{"formula": "Mg2TiO4", "sg": "P4122", "case": "electrons", "xc": "r²SCAN+SOC", "remark": "The electrons are so heavy that they may hop rather than move in bands, which the calculation assumes", "Seebeck coefficient at 900 K (doping 1e+18 per cm³) [μV/K]": -845, "Seebeck coefficient at 900 K (doping 1e+19 per cm³) [μV/K]": -646, "Seebeck coefficient at 900 K (doping 1e+20 per cm³) [μV/K]": -448, "Seebeck coefficient at 900 K (doping 1e+21 per cm³) [μV/K]": -251}